[r²SCAN] KNaAl2H8 [R-3m]: formation energy = -0.23 eV per atom